Compound; Symmetry; System; Theory; Result
Ca2Mg2CuP3; P63/mmc; at 600 K; r2SCAN; "cubic forces at classical thermal displacements percent of harmonic 26; four phonon percent of heat carrying phonons scattering 11; tunnelling percent of conductivity 10"
Sr4ZrN4; P-1; at a temperature of 300 K; r2SCAN; "cubic forces at classical thermal displacements percent of harmonic 15; four phonon percent of heat carrying phonons scattering 8; tunnelling percent of conductivity 13"
ZnMnIrO6; P-31c; at a temperature of 300 K; r2SCAN+U; "cubic forces at classical thermal displacements percent of harmonic 13; four phonon percent of heat carrying phonons scattering 8; tunnelling percent of conductivity 3"
NiTaO4; P2/c; at a temperature of 600 K; r2SCAN+U; "cubic forces at classical thermal displacements percent of harmonic 22; four phonon percent of heat carrying phonons scattering 6; tunnelling percent of conductivity 14"
MgVO2; R-3m; at a temperature of 600 K; r2SCAN+U; "cubic forces at classical thermal displacements percent of harmonic 20; four phonon percent of heat carrying phonons scattering 23; tunnelling percent of conductivity 2"
β-GaO(OH); -; at a temperature of 600 K; r2SCAN; "cubic forces at classical thermal displacements percent of harmonic 22; four phonon percent of heat carrying phonons scattering 9; tunnelling percent of conductivity 8"
BiCuO3; Pnma; at a temperature of 600 K; r2SCAN; "cubic forces at classical thermal displacements percent of harmonic 21; four phonon percent of heat carrying phonons scattering 15; tunnelling percent of conductivity 14"
MnCrVSe4; Cm; at a temperature of 300 K; r2SCAN; "cubic forces at classical thermal displacements percent of harmonic 19; four phonon percent of heat carrying phonons scattering 5; tunnelling percent of conductivity 4"
Rb2GeS3; C2/m; at a temperature of 300 K; r2SCAN+rVV10; "cubic forces at classical thermal displacements percent of harmonic 21; four phonon percent of heat carrying phonons scattering 26; tunnelling percent of conductivity 22"
AgP3O9; C2221; at 300 K; r2SCAN; "cubic forces at classical thermal displacements percent of harmonic 15; tunnelling percent of conductivity 26"
CaSi2B2O8; Pnma; at 300 K; r2SCAN; "cubic forces at classical thermal displacements percent of harmonic 12; four phonon percent of heat carrying phonons scattering 7; tunnelling percent of conductivity 9"
TiSnO4; Cm; at a temperature of 300 K; r2SCAN; "cubic forces at classical thermal displacements percent of harmonic 14; four phonon percent of heat carrying phonons scattering 6; tunnelling percent of conductivity 7"